Simulation summary

Q: What does r²SCAN give for Cd_{Ga} in intermetallic Zr6CuGa2 in P31m, no. 157 (1 in 12)?
A: The a is 7.824 Å, the lattice constant c is 3.451 Å, the average nearest-neighbor distance at the 9-coordinate dopant site is 3.016 Å and the volumetric strain based on volume per atom is 0.580 %.

Task: estimate the r²SCAN result for calcium osmium germanide (CaOs2Ge2) in I4/mmm, no. 139.
Answer: ΔE_f -0.28 eV per atom

Q: What does Slack's formula on r2SCAN's elastic constants give for calcium pyroniobate in P-1, no. 2?
A: The lattice thermal conductivity estimated with the Slack equation at 300 K is 1.5 W/(m K).

Q: What does DFT-LDA give for a 2D sheet of thallium gold oxide (TlAu3O6) in C2/m, no. 12 (1 layer)?
A: The cleavage energy is 0.65 J m⁻².

Task: estimate the r²SCAN result for the (11-1) surface of Sr3CuIrO6 in C2/c (ending in Sr over Sr and 2 O).
Answer: site-projected magnetic moment of the outermost Cu atoms 0.58 μB and site-projected magnetic moment of the outermost Ir atoms 0.46 μB

Task: estimate the r²SCAN result for intermetallic Pd4Ag2Au3 in C2/m, no. 12.
Answer: density of states at the Fermi energy including spin-orbit interaction 0.42 per eV per atom

Task: estimate the optB88-vdW result for a (111) slab of rubidium tungsten bromide (Rb2WBr6) in Fm-3m, no. 225 (6.0 Å film).
Answer: calculated VBM–CBM gap 0.00 eV

Task: estimate the r2SCAN+rVV10 result for tetragonal MoSi2(101)/monoclinic HgCdO2(11-1) (remark: this method failed a lab check: work of separation).
Answer: separation work 2.81 J m⁻²

Task: estimate the r²SCAN result for intermetallic Pd2Ga in Pnma, no. 62.
Answer: elastic shear modulus 48 GPa and modulus of elasticity in tension 132 GPa

Q: What does HSE give for electrons in Li3SmBi2 in P-3m1?
A: The maximum power factor per unit relaxation time (PF/τ) at 300 K is 12 ×10¹⁰ W/(m K² s), the maximum power factor per unit relaxation time (PF/τ) at 600 K is 42 ×10¹⁰ W/(m K² s) and the maximum power factor per unit relaxation time (PF/τ) at 900 K is 76 ×10¹⁰ W/(m K² s).

Q: What does PBEsol+U give for Ba3Fe2PtO9 in P63mc (remark: signs depend on the cell's orientation)?
A: The piezoelectric polarisation per unit strain, e15 is 0.47 C/m², the piezoelectric polarisation per unit strain, e31 is 0.41 C/m² and the piezoelectric polarisation per unit strain, e33 is 0.59 C/m².

Task: estimate the r²SCAN result for orthorhombic MgB12C2.
Answer: position of the strongest infrared absorption band 970 cm-1, integrated molar absorption coefficient of the strongest IR band 478 km/mol, total infrared absorption intensity 2507 km/mol and highest polar LO phonon frequency 1241 cm-1

Q: What does r2SCAN+U give for LiTi2O4 in Imma?
A: The ΔE_f is -3.07 eV per atom.

Q: What does HSE give for MgRuTeO6 in P42nm, no. 102?
A: The calculated VBM–CBM gap is 2.44 eV.

Q: What does r2SCAN+U give for bismuth manganese iron oxide (Bi2MnFeO6) in P1, no. 1?
A: The B_0 is 100 GPa.

As measured, MnCr2O4 (Fd-3m) has a saturation moment per atom of 0.166 μB (spinel, 0 K).
Q: What does r2SCAN+U give for MnCr2O4 in Fd-3m?
A: The highest magnetic moment on any atom is 4.02 μB, the magnetisation μ_0M is 0.15 T and the energetic preference for ferromagnetism over the lowest-lying alternative ordering is -25 meV per magnetic atom.